{"formula": "MoNiSi", "sg": "F-43m", "xc": "PBEsol", "volume of the unit cell (Z = 4) [Å³]": 170.1, "volume per atom [Å³]": 14.17}
{"formula": "monoclinic SrYScTe4", "sg": "P2/m", "xc": "PET-OMAD-S (machine-learned potential)", "volume of the unit cell (Z = 1) [Å³]": 241.7, "volume per atom [Å³]": 34.52}
{"formula": "rhombohedral NaInO2", "sg": "R-3m", "xc": "r2SCAN", "volume of the unit cell (hexagonal axes, 12 atoms) [Å³]": 148.4, "volume per atom [Å³]": 12.37}
{"formula": "cubic KPb3", "sg": "Pm-3m", "xc": "MACE-MPA-0 (machine-learned potential)", "volume of the unit cell (Z = 1) [Å³]": 130.1}